DFT results

Task: estimate the HSE06 result for BiAsO4 (bismuth arsenate) (space group P2_1/c).
Answer: calculated E_g^dir 4.94 eV

Q: What does PET-MAD-S 1.6 (machine-learned potential) give for HfTaSi (space group Amm2)?
A: The formation enthalpy is -0.31 eV per atom.

Q: What does r2SCAN give for cubic magnesium stannide ((001)-plane biaxial strain: +1.5%)?
A: The lowest q = 0 optical phonon frequency ν_opt (minus sign if imaginary) is 185.6 cm^-1.

Task: estimate the LDA result for AuCu3-type YIn3 (space group Pm-3m) (+0.5% biaxial strain in the (001) plane).
Answer: average DOS within approximately ±0.2 eV of the Fermi level 0.437 states/eV per atom and Fermi velocity averaged over the Fermi surface 7.433 10⁵ m/s

Task: estimate the PBEsol result for TiMoAlC (space group P63mc).
Answer: C33 314.2 GPa, C44 141.3 GPa, VRH Poisson's ratio 0.205, longitudinal wave speed c_L in a polycrystal 7.777 km/s, polycrystalline transverse sound velocity 4.736 km/s and Θ_D (elastic) 659.3 K

Task: estimate the r2SCAN result for Ti4Mo3Zn (space group P4/mmm).
Answer: formation energy ΔE_cp relative to the most competing phases 66 meV atom⁻¹ and DOS at the Fermi level 1.33 per eV per atom

Q: What does r2SCAN+U give for KFe2(PO4)2 (space group P2_1/c) (remark: the magnetic order is undecided)?
A: The max. atomic moment is 4.05 Bohr magnetons, the magnetisation μ_0M is 0.00 T and the min(E_non-FM) − E_FM is -15 meV per magnetic atom.

Q: What does r2SCAN give for CsTaNbS4 (space group Pm)?
A: The formation enthalpy is -1.44 eV per atom.

Q: What does PBE0@PBE give for quartz (silica) (space group P3_121)?
A: The calculated VBM–CBM gap is 8.44 eV.
In experiments on it, the band gap is 8.9 eV (α-quartz).

Q: What does r2SCAN+rVV10 give for SrPdBi (space group F-43m)?
A: The volume is 28.0 A^3/atom.

Q: What does PBEsol give for GaB3P4 (space group P-43m)?
A: The longitudinal wave speed c_L in a polycrystal is 9.122 km/s, the polycrystalline transverse sound velocity is 5.690 km/s and the Θ_D (elastic) is 783.9 K.

Task: estimate the PBE+D3(BJ) result for HgZnS2 (space group P3m1).
Answer: hole effective mass m_h* harmonically averaged over directions 0.218 m_0

Q: What does PBEsol give for Sr4TeSe3 (space group Pm-3m)?
A: The longitudinal wave speed c_L in a polycrystal is 4.070 km/s, the polycrystalline transverse sound velocity is 2.386 km/s and the Θ_D (elastic) is 249.2 K.

Q: What does PBEsol give for β-brass (CuZn) (space group Pm-3m) (at 12 gigapascals) (remark: doubtful)?
A: The average DOS within approximately ±0.2 eV of the Fermi level is 0.234 states/eV per atom.

Q: What does r2SCAN give for Y2Ru2BeB3 (space group Pc)?
A: The ρ_calc is 6.79 g/cc, the energy of cohesion is 5.95 eV per atom and the DOS at the Fermi level is 0.62 per eV per atom.

Task: estimate the r2SCAN+rVV10 result for BPO4 (space group P21/c).
Answer: magnetization M 0.00 μB/atom